SnS2 (Pbcn) / DFT-PBEsol / volume of the conventional unit cell (Z = 4) 265.6 Å³
PbGeSe2 (R3m) / r²SCAN+rVV10 / unit cell volume (hexagonal axes) 307.4 Å³ / number of atoms in the cell 12 / volume per atom 25.62 Å³
Zr3AgAu5Al3 (Imm2) / DFT-r2SCAN / volume of the conventional unit cell (24 atoms) 434.1 Å³
YZr2Ni3Al3 (Imm2) / MACE-MPA-0 (machine-learned potential) / unit cell volume 601.9 Å³ / number of formula units Z 4
lithium indium disulfide (P3m1) / DFT-HSE06 / unit cell volume 81.41 Å³ / number of formula units Z 1
Ho5Ni2Bi (I4/mcm) / DFT-PBE / cell volume (32 atoms) 788.2 Å³
HgAl3GaSb4Te (Pm) / DFT-r2SCAN / volume of the conventional unit cell (Z = 2) 608.5 Å³
AgCuTlInS4 (I-4) / PET-OMat-S (machine-learned potential) / unit cell volume (Z = 2) 384.0 Å³ / volume per atom 24.00 Å³
Cs3YTh2Se6 (C2/m) / r²SCAN+rVV10 / conventional cell volume (24 atoms) 786.5 Å³
MgSc2Hf (P4/mmm) / SCAN / unit cell volume (4 atoms) 92.09 Å³
Gd4Mg2Ni2Ag (Cmmm) / DFT-r2SCAN / unit cell volume (36 atoms) 879.1 Å³
ScGe2TaO6 (Amm2) / DFT-PBEsol / unit cell volume (Z = 2) 264.1 Å³ / volume per atom 13.20 Å³
GeSSe (P3m1) / PBE+D3(BJ) / unit-cell volume 62.38 Å³ / number of formula units Z 1
titanium(IV) oxide (C2/c) / DFT-PBE / unit-cell volume 805.5 Å³ / number of formula units Z 16 / volume per atom 16.78 Å³
TaCo6Cu (P4/mmm) / DFT-PBEsol / cell volume V 90.48 Å³ / number of formula units Z 1
Pb2SbAsO4I2 (Amm2) / MACE-MPA-0+D3(BJ) (machine-learned potential) / volume of the conventional unit cell 422.7 Å³ / number of formula units Z 2 / volume per atom 21.13 Å³
Sc5AsSe4 (Immm) / DFT-r2SCAN / volume of the unit cell 408.0 Å³ / number of atoms in the cell 20
Sc2Ga3AlN6 (Cmmm) / DFT-PBEsol / unit cell volume (24 atoms) 239.2 Å³
wurtzite gallium monophosphide / PET-OMat-S (machine-learned potential) / unit cell volume (Z = 2) 83.61 Å³
Ga2Se2S (Cm) / r²SCAN+D4 / conventional cell volume 511.2 Å³ / number of atoms in the cell 20
Ta2NbBiO10 (Pm) / PET-OMAD-S (machine-learned potential) / volume of the unit cell (14 atoms) 202.9 Å³
In4AlP5 (Cm) / DFT-PBEsol / unit cell volume 485.8 Å³ / number of formula units Z 2 / volume per atom 24.29 Å³
Sr2NiCoO6 (P4/mmm) / PET-OMat-S (machine-learned potential) / volume of the unit cell (Z = 1) 117.2 Å³
Hf2CN (R-3m) / DFT-PBEsol / unit cell volume (hexagonal axes, Z = 6) 283.1 Å³